Calculated properties

AgCuIn2S4 (Ama2) by r2SCAN → unit-cell volume 729.5 Å³, number of atoms in the cell 32
tetragonal SrMg4 (I4/m) by PBEsol → unit-cell volume (Z = 2) 273.9 Å³